Computed values

At the r2SCAN level, Sm3SbO3 (C2/m) shows a 5d orbital population per Sm atom (occupied states) of 1.5, a DOS-weighted average of E − E_VBM over occupied Sm 5d states of -4.72 eV, a 5s orbital population per Sb atom (occupied states) of 1.6, a DOS-weighted average of E − E_VBM over occupied Sb 5s states of -9.18 eV, a 5p orbital population per Sb atom (occupied states) of 4.0 and a DOS-weighted average of E − E_VBM over occupied Sb 5p states of -2.17 eV.

According to r2SCAN, TiCo5Ga2 (I4/mmm) has a 3d orbital population per Ti atom (occupied states) of 3.0, an E_F-referenced center of mass of the occupied Ti 3d partial DOS of -2.62 eV, a 3d orbital population per Co atom (occupied states) of 7.8, an E_F-referenced center of mass of the occupied Co 3d partial DOS of -2.62 eV, a 4s orbital population per Ga atom (occupied states) of 1.1 and an E_F-referenced center of mass of the occupied Ga 4s partial DOS of -7.62 eV.

According to r2SCAN, ZnCr2Se4 (Fd-3m) has a 3d orbital population per Zn atom (occupied states) of 10, a DOS-weighted average of E − E_VBM over occupied Zn 3d states of -7.01 eV, a 3d orbital population per Cr atom (occupied states) of 4.7, a DOS-weighted average of E − E_VBM over occupied Cr 3d states of -2.19 eV, a 4p orbital population per Se atom (occupied states) of 4.8 and a DOS-weighted average of E − E_VBM over occupied Se 4p states of -2.88 eV.

At the r2SCAN level, BaSn2O3 (Imma) shows a 2p orbital population per O atom (occupied states) of 5.1 and a DOS-weighted average of E − E_VBM over occupied O 2p states of -3.60 eV.

At the r2SCAN+rVV10 level, Cd(NO3)(OH)·H2O (Pbca) shows a 2p orbital population per O atom (occupied states) of 4.8 and a DOS-weighted average of E − E_VBM over occupied O 2p states of -3.20 eV.

At the r2SCAN level, Ca2In8Bi (P4/mmm) shows a 5s orbital population per In atom (occupied states) of 1.3, an E_F-referenced center of mass of the occupied In 5s partial DOS of -5.04 eV, a 5p orbital population per In atom (occupied states) of 2.0, an E_F-referenced center of mass of the occupied In 5p partial DOS of -2.88 eV, a 6s orbital population per Bi atom (occupied states) of 1.8 and an E_F-referenced center of mass of the occupied Bi 6s partial DOS of -10.72 eV.

At the r2SCAN+rVV10 level, NH4ZrF5·H2O (P2_1/c) shows a 2p orbital population per N atom (occupied states) of 4.2, a DOS-weighted average of E − E_VBM over occupied N 2p states of -5.57 eV, a 1s orbital population per H atom (occupied states) of 0.4, a DOS-weighted average of E − E_VBM over occupied H 1s states of -5.65 eV, a 4d orbital population per Zr atom (occupied states) of 1.5 and a DOS-weighted average of E − E_VBM over occupied Zr 4d states of -3.08 eV.

According to r2SCAN, FeNi14Al (Amm2) has a 3d orbital population per Fe atom (occupied states) of 6.6, an E_F-referenced center of mass of the occupied Fe 3d partial DOS of -3.48 eV, a 3d orbital population per Ni atom (occupied states) of 8.8, an E_F-referenced center of mass of the occupied Ni 3d partial DOS of -2.32 eV, a 3p orbital population per Al atom (occupied states) of 2.7 and an E_F-referenced center of mass of the occupied Al 3p partial DOS of -4.51 eV.

According to r2SCAN, Sc2NbRu3 (Cmmm) has a 3d orbital population per Sc atom (occupied states) of 1.8, an E_F-referenced center of mass of the occupied Sc 3d partial DOS of -2.07 eV, a 4d orbital population per Nb atom (occupied states) of 4.0, an E_F-referenced center of mass of the occupied Nb 4d partial DOS of -2.94 eV, a 4d orbital population per Ru atom (occupied states) of 7.4 and an E_F-referenced center of mass of the occupied Ru 4d partial DOS of -2.27 eV.

According to r2SCAN, Y3AgSnS7 (P6_3) has a 4d orbital population per Ag atom (occupied states) of 9.8, a DOS-weighted average of E − E_VBM over occupied Ag 4d states of -3.49 eV, a 4d orbital population per Y atom (occupied states) of 1.7, a 5s orbital population per Sn atom (occupied states) of 1.2, a DOS-weighted average of E − E_VBM over occupied Sn 5s states of -8.47 eV and a 5p orbital population per Sn atom (occupied states) of 1.9.

At the r2SCAN level, MgIn3 (P4/mmm) shows a 5s orbital population per In atom (occupied states) of 1.4, an E_F-referenced center of mass of the occupied In 5s partial DOS of -4.77 eV, a 5p orbital population per In atom (occupied states) of 2.0 and an E_F-referenced center of mass of the occupied In 5p partial DOS of -3.35 eV.

At the r2SCAN+rVV10 level, Ba2CdO2I2 (C2/m) shows a 5p orbital population per I atom (occupied states) of 5.7 and a DOS-weighted average of E − E_VBM over occupied I 5p states of -1.31 eV.

According to r2SCAN+U, Ba2VSi2O8 (P4bm) has a 5p orbital population per Ba atom (occupied states) of 5.9, a DOS-weighted average of E − E_VBM over occupied Ba 5p states of -11.80 eV, a 3d orbital population per V atom (occupied states) of 3.0, a DOS-weighted average of E − E_VBM over occupied V 3d states of -3.57 eV, a 3p orbital population per Si atom (occupied states) of 0.9 and a DOS-weighted average of E − E_VBM over occupied Si 3p states of -5.45 eV.

According to r2SCAN, Au8GeSb2 (C2/m) has a 5d orbital population per Au atom (occupied states) of 9.7, an E_F-referenced center of mass of the occupied Au 5d partial DOS of -4.59 eV, a 4s orbital population per Ge atom (occupied states) of 1.7, an E_F-referenced center of mass of the occupied Ge 4s partial DOS of -8.96 eV, a 4p orbital population per Ge atom (occupied states) of 2.9 and an E_F-referenced center of mass of the occupied Ge 4p partial DOS of -4.42 eV.

At the r2SCAN level, Gd2TiMoO8 (I-4) shows a 5d orbital population per Gd atom (occupied states) of 1.1, a DOS-weighted average of E − E_VBM over occupied Gd 5d states of -2.88 eV, a 4f orbital population per Gd atom (occupied states) of 7.1, a DOS-weighted average of E − E_VBM over occupied Gd 4f states of -2.28 eV, a 3d orbital population per Ti atom (occupied states) of 2.0 and a DOS-weighted average of E − E_VBM over occupied Ti 3d states of -2.13 eV.

According to r2SCAN+rVV10, Co3PtSe8 (C2/m) has a 3d orbital population per Co atom (occupied states) of 7.7, an E_F-referenced center of mass of the occupied Co 3d partial DOS of -1.59 eV, a 5d orbital population per Pt atom (occupied states) of 8.4, an E_F-referenced center of mass of the occupied Pt 5d partial DOS of -4.00 eV, a 4p orbital population per Se atom (occupied states) of 4.3 and an E_F-referenced center of mass of the occupied Se 4p partial DOS of -3.41 eV.